Calculated properties

| Formula | Method | Interfacial energy γ [J m-2] |
|---|---|---|
| Hf on InGaP2(110) | r²SCAN | -1.38 |
| film of tantalum disilicide on silicon(001), with Au segregation | r²SCAN | 1.48 |
| film of aluminum on beryllium telluride (110) | r²SCAN | 0.703 |
| film of trichromium silicide on silicon(001), with Te segregation | r²SCAN | 1.87 |